DFT results

rhombohedral Rb3Ag3MgCl8 (R-3m, No. 166)
functional: HSE
calculated minimum vertical gap between the valence and conduction bands: 4.41 eV
calculated band gap with SOC: 4.27 eV